DFT results

Compound  Symmetry  Method  Result
hexagonal Y3Ru3Ge2Si  P-62m  r²SCAN  conventional cell volume 162.3 Å³; number of formula units Z 1
NiSn4  Ccce  PET-OMat-S (machine-learned potential)  conventional cell volume (Z = 4) 467.3 Å³
orthorhombic Sc6Co5Pt  Cmmm  r²SCAN  conventional cell volume 382.6 Å³; number of formula units Z 2
orthorhombic NaIn2Sb  P212121  r²SCAN  conventional cell volume 483.0 Å³; number of formula units Z 4; volume per atom 30.19 Å³
rhombohedral In4Al3P4Bi3  R3m  PBEsol  conventional cell volume (hexagonal axes) 1174 Å³; number of atoms in the cell 42
monoclinic Sc4HfTiIr6  C2/m  HSE06  conventional cell volume 393.5 Å³; number of formula units Z 2; volume per atom 16.40 Å³
K3NaH4S4  P1  PET-OMAD-S (machine-learned potential)  conventional cell volume 332.8 Å³; number of formula units Z 1; volume per atom 27.73 Å³
Ni3Ag3Sn2  P4mm  MACE-MPA-0 (machine-learned potential)  conventional cell volume 129.2 Å³; number of formula units Z 1
rhombohedral LaFBrI  R3m  r2SCAN+D3(BJ)  conventional cell volume (hexagonal axes) 350.4 Å³; number of formula units Z 3; volume per atom 29.20 Å³
tetragonal BaSrHf2O6  P4/mmm  PBEsol  conventional cell volume 140.4 Å³; number of atoms in the cell 10
tetragonal Pd3Au3Zn2Al4  P4/mmm  r²SCAN  conventional cell volume (24 atoms) 358.8 Å³
monoclinic ScHfZr2N4  P2/m  PBEsol  conventional cell volume (Z = 1) 92.11 Å³